crystal & symmetry & system & theory & electronic specific-heat coefficient γ [mJ/(mol K²)] & observed \\
\hline
ZrNiBi & Cmcm & - & PBEsol+DMFT & 4.428 & - \\
NbVFe2 & P4/mmm & (110) surface, 7.9 Å film & PBEsol+DMFT & 23.316 & - \\
Fe$_5$MnP & P4/mmm, no. 123 & - & PBEsol+DMFT & 56.273 & - \\
PdCoSi$_2$ & Pmc2$_1$, no. 26 & - & PBEsol+DMFT & 3.376 & - \\
Ta$_7$Ti & P4/mmm, no. 123 & - & PBEsol+DMFT & 31.064 & - \\
V$_2$LaSi$_2$C & P4/mmm, no. 123 & - & PBEsol+DMFT & 11.814 & - \\
CoIr$_3$Ru & C2/m, no. 12 & - & PBEsol+DMFT & 24.035 & - \\
VHf$_2$S$_2$Se$_3$Te & Cm, no. 8 & - & PBEsol+DMFT & 30.069 & - \\
C54 titanium disilicide (TiSi2) & - & uniaxially strained by +1.2% along [001] & PBEsol+DMFT & 2.967 & unstrained TiSi2 (face-centred orthorhombic, Fddd): Sommerfeld coefficient 3.36 mJ/(mol K²) (single crystal, low-temperature heat capacity) \\
fct PtCo & - & - & PBEsol+DMFT & 36.22 & - \\
AgFe$_2$S$_3$ & P2$_1$/c, no. 14 & - & PBEsol+DMFT & 13.614 & - \\
AlVCo & I4mm, no. 107 & - & PBEsol+DMFT & 9.771 & - \\